Simulation summary

compound & space group & functional & calculated band gap [eV] \\
\hline
La4Bi3Te & Cmmm & HSE06 & 0.00 \\